DFT results

| Formula | Symmetry | System | Functional | Remark | Frequency of the lowest Γ-point optical mode (negative values denote imaginary frequencies) [cm^-1] |
|---|---|---|---|---|---|
| Fe₄TiMg | F4̄3m, cubic | - | r²SCAN | doubtful | 92.67 |
| Mo₃Nb₅ | P4/mmm, tetragonal | -1% (100) biaxial strain | SevenNet-l3i5 (machine-learned potential) | - | 49.07 |
| HfZrRh2As2 | R3m | - | GGA-PBEsol | - | 93.56 |
| Ba₂N₂Br | C2/c, monoclinic | uniaxial [100] strain of -0.8% | PET-MAD-S 1.6 (machine-learned potential) | - | 65.26 |
| RuSr₂BO₆ | Fm3̄m, cubic | - | SevenNet-0 (machine-learned potential) | not the ground state | -690.4 |
| Mn₃Nb₂Hf | P4/mmm, tetragonal | - | GGA-PBEsol | - | 76.05 |
| ZnNbSc₂ | P4/mmm, tetragonal | with the lattice vectors of Sc₂ZrZn | GGA-PBEsol | - | 113.2 |
| Mn₃Ba₂As₂O₂ | I4̄m2, tetragonal | - | MACE-MPA-0 (machine-learned potential) | - | 71.81 |
| LaPdSn | P-6m2 | - | MACE-MPA-0 (machine-learned potential) | - | 65.52 |
| BaRuTe | P-6m2 | - | LDA | - | 67.75 |
| Nb6W | C2/m | - | GFN1-xTB (tight binding) | - | 88.24 |
| Sr2IBr3 | P-4m2 | - | GGA-PBEsol | - | 26.34 |
| AlRu₂Sc₂ | Immm, orthorhombic | - | PET-OMat-S (machine-learned potential) | - | 121.9 |
| TaSr₃N₃ | Cmcm, orthorhombic | - | MACE-MPA-0 (machine-learned potential) | - | 45.41 |
| BiLaSr₂O₆ | R3̄, rhombohedral | with the lattice vectors of Ca₂LaBiO₆ | r²SCAN | - | 57.74 |
| Al₃B₃As₄Sb₂ | P3m1, trigonal | - | SevenNet-l3i5+D3(BJ) (machine-learned potential) | - | 33.68 |